| compound | space group | functional | total magnetic moment [μB/formula unit] |
|---|---|---|---|
| AgGa3P2Te2 | P-4m2 | r2SCAN+rVV10 | 0.00 |